Simulation summary

formula; symmetry; system; theory; remark; result
ordered Mg0.5Hg0.5S; P3m1, No. 156; lithium at the magnesium position, at the defect's most favorable μ limit; r²SCAN with HSE06 band edges; -; ΔH_f (E_F = E_VBM + E_g/2) 0.25 eV
strontium tantalum molybdenum oxide Sr2TaMoO6; P2_1/c, No. 14; -; r²SCAN+U; -; "elastic stiffness C11 268 GPa; elastic stiffness C12 140 GPa; elastic stiffness C13 112 GPa; elastic stiffness C22 268 GPa; elastic stiffness C23 93.4 GPa; elastic stiffness C33 316 GPa"
SrIr6SiAs3; P-6m2, No. 187; -; r2SCAN meta-GGA; metallic, and in good metals electrons carry most of the heat; "longitudinal speed of sound 4.63 km s⁻¹; speed of sound (transverse waves) 2.12 km s⁻¹; Debye velocity 2.39 km s⁻¹; Θ_D 284 K; κ_L,min 0.79 W/(m·K)"
Li2Ti3O7; P21/m; -; HSE06 hybrid DFT; -; computed bandgap energy 4.81 eV
VN (100) [Fm-3m]/Bi2Te2S (0001) [R-3m]; -; -; r²SCAN+rVV10; -; minimum interfacial distance 3.14 Å
rubidium neodymium bismuth sulfide Rb3NdBi2S6; C2/m, No. 12; -; r²SCAN+rVV10; -; formation enthalpy -1.34 eV atom⁻¹
LaMg2CuAu4; R-3m; -; r2SCAN meta-GGA; -; "shortest Cu–Au bond length 2.65 Å; shortest Mg–Au bond length 2.73 Å; shortest La–Au bond length 3.19 Å"
Ba2Mn2P2N; C2/m, No. 12; -; r2SCAN meta-GGA; -; "shortest Mn–N bond length 1.90 Å; shortest Mn–P bond length 2.41 Å; shortest Ba–N bond length 2.86 Å"
In3Al3P5Sb; Cm, No. 8; neutral aluminum monovacancy (next to 3 P and 1 Sb), 36-atom supercell; HSE06 hybrid DFT; -; "computed width of the largest electronic gap close to E_F 0.736 eV; computed energy separation between the highest filled and lowest empty states 0.000 eV"
VN3S2Cl2; P-1, No. 2; -; r²SCAN+rVV10; -; "V-site V_zz -5.51 ×10²¹ V/m²; EFG asymmetry parameter η at the V site 0.70; abs(C_Q) for V 6.93 MHz; highest NQR transition frequency for V 1.41 MHz"
(110)-oriented fresnoite-type Ba2VSi2O8 surface; -; terminated by SiO over 2 O, from the bulk band edges; r²SCAN+U; -; E_vac − E_CBM 2.88 eV
intermetallic V2MoAu; P4/nmm, No. 129; -; r2SCAN meta-GGA; -; "Mo-site V_zz 3.75 ×10²¹ V/m²; EFG asymmetry parameter η at the Mo site 0.00; abs(C_Q) for Mo 1.99 MHz; highest NQR transition frequency for Mo 0.598 MHz"